Calculated properties

| compound | symmetry | functional | compression modulus [GPa] |
|---|---|---|---|
| AgAl3 | P-6m2 | PET-OMAD-S (machine-learned potential) | 92 |
| Ta2WN3 | No. 189 | PBEsol | 338 |
| TaNbC2 | No. 164 | SevenNet-0 (machine-learned potential) | 250 |
| K4Zn3Ga2Sb3 | No. 187 | r²SCAN+rVV10 | 29 |